formula & symmetry & theory & remark & result \\
\hline
nickel selenide & P4/nmm & rev-vdW-DF2 & - & volume of the unit cell (4 atoms) 68.93 Å³ \\
Ba3GeO4 & Pmn2_1 & r2SCANh & - & volume of the unit cell (16 atoms) 325.0 Å³ \\
Sr2LiAsO & P4/mmm & DFT (PBEsol) & - & volume of the unit cell (Z = 1) 102.9 Å³ \\
Ca-Zn-In compound CaZnIn5 & P4/mmm & DFT (PBEsol) & - & volume of the unit cell 170.1 Å³; number of formula units Z 1 \\
Ca-Zn-Al compound Ca4ZnAl3 & Pmm2 & DFT (r2SCAN) & - & volume of the unit cell (8 atoms) 216.6 Å³ \\
iron pyroborate & P-1 & r2SCAN+U & - & volume of the unit cell (18 atoms) 182.3 Å³; volume per atom 10.13 Å³ \\
manganese vanadium oxide (MnV2O4) & Fd-3m & vdW-DF-cx & - & volume of the unit cell 587.4 Å³; number of formula units Z 8; volume per atom 10.49 Å³ \\
V-Ru-Zn-In compound V4Ru6ZnIn & I4/mmm & SG4 & - & volume of the unit cell 329.1 Å³; number of formula units Z 2 \\
calcium hafnium nitride (Ca3Hf5N8) & R-3m & DFT (r2SCAN) & - & volume of the unit cell (hexagonal axes, 48 atoms) 598.1 Å³ \\
CdAg2SiS4 & Pmn2_1 & hybrid DFT (HSE06) & - & volume of the unit cell (Z = 2) 360.2 Å³; volume per atom 22.51 Å³ \\
SiSb & R3m & optB88-vdW & - & volume of the unit cell (hexagonal axes, 12 atoms) 347.0 Å³ \\
delafossite copper indium oxide & R-3m & DFT (PBEsol) & - & volume of the unit cell (hexagonal axes, 12 atoms) 164.2 Å³; volume per atom 13.69 Å³ \\
titanium thallium nitride (Ti2TlN) & R3m & MACE-MPA-0 (machine-learned potential) & - & volume of the unit cell (hexagonal axes) 179.3 Å³; number of formula units Z 3 \\
ordered Mg0.4Cd0.6Se & R-3m & r2SCAN+SOC & - & volume of the unit cell (hexagonal axes, 30 atoms) 660.6 Å³ \\
CsIF & I4/mmm & hybrid DFT (HSE06) & - & volume of the unit cell 424.2 Å³; number of formula units Z 4 \\
ZrHfGeSi3 & C2 & DFT (PBEsol) & - & volume of the unit cell 196.4 Å³; number of formula units Z 2 \\
ordered Cd0.5Hg0.5S0.25Te0.75 & P3m1 & TM & - & volume of the unit cell (8 atoms) 258.2 Å³ \\
GaInNAs & R3m & DFT (PBE) & - & volume of the unit cell (hexagonal axes, Z = 3) 237.4 Å³ \\
hafnium titanium silicide (HfTiSi) & P4/nmm & PET-OMat-S (machine-learned potential) & - & volume of the unit cell (Z = 2) 103.6 Å³ \\
Ti-Co-Cu-Ga compound TiCo2CuGa2 & Amm2 & DFT (PBEsol) & - & volume of the unit cell 147.5 Å³; number of atoms in the cell 12; volume per atom 12.29 Å³ \\
BaSbAsO6 & P-31m & DFT (PBEsol) & - & volume of the unit cell (Z = 2) 267.2 Å³ \\
palladium platinum sulfide (PdPt3S4) & Fmmm & DFT (r2SCAN) & - & volume of the unit cell (32 atoms) 599.0 Å³; volume per atom 18.72 Å³ \\
K3NaS2 & P4/nmm & HSEsol & - & volume of the unit cell 360.5 Å³; number of formula units Z 2; volume per atom 30.04 Å³ \\
Gd2PdAuSe5 & P21/m & r2SCAN+rVV10 & - & volume of the unit cell (18 atoms) 391.1 Å³; volume per atom 21.73 Å³ \\
scandium hafnium cobalt germanide (Sc2Hf2Co4Ge7) & I4/mmm & DFT (PBE) & - & volume of the unit cell 912.0 Å³; number of formula units Z 4 \\
Fe-Mn-Pd-Ni compound Fe6Mn3PdNi2 & P4/mmm & DFT (PBEsol) & doubtful & volume of the unit cell (12 atoms) 131.4 Å³ \\
Cu2HgGeS2Se2 & Fmm2 & hybrid DFT (HSE06) & - & volume of the unit cell (32 atoms) 697.1 Å³; volume per atom 21.78 Å³ \\
Sr-Au-Ga compound Sr2Au5Ga3 & P-4m2 & DFT (r2SCAN) & - & volume of the unit cell (10 atoms) 217.4 Å³ \\
Ba2Fe4OS5 & Pmm2 & DFT (r2SCAN) & - & volume of the unit cell 259.8 Å³; number of atoms in the cell 12 \\
lithium lanthanum tin oxide (LiLaSn2O6) & P4/mmm & DFT (PBE) & - & volume of the unit cell 135.4 Å³; number of formula units Z 1 \\
ordered CsAgI0.5Br1.5 & Pmma & r2SCAN+rVV10 & - & volume of the unit cell (16 atoms) 548.2 Å³; volume per atom 34.26 Å³ \\
silicon carbide & P3m1 & MEAM (force field) & - & volume of the unit cell 103.5 Å³; number of atoms in the cell 10 \\